{"formula": "Cs2NaRhI4Br2", "sg": "C2/m", "xc": "LDA", "cell volume V [Å³]": 694.2, "number of atoms in the cell": 20}
{"formula": "monoclinic In2Ga2AlAs4P", "sg": "Cm, No. 8", "xc": "GFN1-xTB (tight binding)", "cell volume [Å³]": 474.4, "number of formula units Z": 2, "volume per atom [Å³]": 23.72}
{"formula": "monoclinic intermetallic Zr5Pd5Cu2Au8", "sg": "P2/c, No. 13", "xc": "r²SCAN", "volume of the conventional unit cell (Z = 2) [Å³]": 680.0, "volume per atom [Å³]": 17.00}
{"formula": "RbGaH4", "sg": "I-4m2", "xc": "LDA", "unit cell volume (Z = 2) [Å³]": 179.1}
{"formula": "trigonal intermetallic La2Rh3PtIn2", "sg": "P3m1, No. 156", "xc": "r²SCAN", "unit cell volume (Z = 1) [Å³]": 169.7}
{"formula": "Fe2Co2Ni3", "sg": "I4mm", "xc": "EAM (force field)", "cell volume (Z = 2) [Å³]": 156.4, "volume per atom [Å³]": 11.17}
{"formula": "orthorhombic hafnium vanadium oxide HfVO4", "sg": "Pmc21, No. 26", "xc": "MACE-MPA-0 (machine-learned potential)", "cell volume V [Å³]": 226.6, "number of atoms in the cell": 12, "volume per atom [Å³]": 18.89}
{"formula": "monoclinic tin(IV) chloride", "sg": "P2/c, No. 13", "xc": "PBEsol+D3(BJ)", "unit cell volume [Å³]": 252.0, "number of atoms in the cell": 10, "volume per atom [Å³]": 25.20}
{"formula": "cubic BaSrBiMgO6", "sg": "F-43m, No. 216", "xc": "r²SCAN", "unit cell volume [Å³]": 563.2, "number of formula units Z": 4, "volume per atom [Å³]": 14.08}
{"formula": "tetragonal hafnium silicide HfSi3", "sg": "I4/mmm, No. 139", "xc": "r²SCAN", "unit cell volume (8 atoms) [Å³]": 123.8, "volume per atom [Å³]": 15.47}
{"formula": "PbO-type iron(II) telluride", "xc": "LDA", "unit cell volume (Z = 2) [Å³]": 81.20}
{"formula": "In2Al2Se5S", "sg": "C2", "xc": "PET-MAD-S 1.6 (machine-learned potential)", "unit cell volume [Å³]": 449.8, "number of formula units Z": 2}
{"formula": "orthorhombic indium gallium arsenide In2Ga3As5", "sg": "Imm2, No. 44", "xc": "GGA-PBEsol", "unit cell volume (20 atoms) [Å³]": 495.3}
{"formula": "orthorhombic barium titanium sulfide Ba2TiS4", "sg": "Pnma, No. 62", "xc": "r2SCAN+rVV10", "volume of the unit cell [Å³]": 763.0, "number of formula units Z": 4, "volume per atom [Å³]": 27.25}
{"formula": "rhombohedral actinium copper oxide AcCuO2", "sg": "R-3m, No. 166", "xc": "r²SCAN", "volume of the conventional unit cell (hexagonal axes) [Å³]": 237.2, "number of formula units Z": 3}
{"formula": "orthorhombic lanthanum titanium tantalum nitride LaTiTaN4", "sg": "Pbca, No. 61", "xc": "r²SCAN", "volume of the conventional unit cell [Å³]": 700.0, "number of atoms in the cell": 56}
{"formula": "hexagonal tungsten molybdenum sulfide WMoS4", "sg": "P-6m2, No. 187", "xc": "rVV10", "cell volume V [Å³]": 111.4, "number of formula units Z": 1}
{"formula": "orthorhombic intermetallic ZrCoNiCu", "sg": "Pmmm, No. 47", "xc": "HSEsol", "volume of the unit cell (Z = 1) [Å³]": 50.42}
{"formula": "orthorhombic intermetallic TmAu3", "sg": "Pmmn, No. 59", "xc": "RPBE", "unit-cell volume [Å³]": 162.4, "number of atoms in the cell": 8}
{"formula": "monoclinic Ir3Se2Te4", "sg": "C2/m, No. 12", "xc": "SevenNet-l3i5 (machine-learned potential)", "unit cell volume [Å³]": 413.9, "number of formula units Z": 2}
{"formula": "rhombohedral GaAlPSb", "sg": "R3m, No. 160", "xc": "SevenNet-0 (machine-learned potential)", "unit cell volume (hexagonal axes, 12 atoms) [Å³]": 303.6}
{"formula": "BaB2ZrS3O3", "sg": "P1", "xc": "GGA-PBEsol", "cell volume [Å³]": 173.3, "number of atoms in the cell": 10, "volume per atom [Å³]": 17.33}
{"formula": "monoclinic sodium triniobate", "sg": "C2/c, No. 15", "xc": "HISS", "volume of the conventional unit cell (Z = 4) [Å³]": 576.5, "volume per atom [Å³]": 12.01}
{"formula": "chalcopyrite AGSe", "xc": "PET-MAD-S 1.6 (machine-learned potential)", "conventional cell volume [Å³]": 398.0, "number of formula units Z": 4}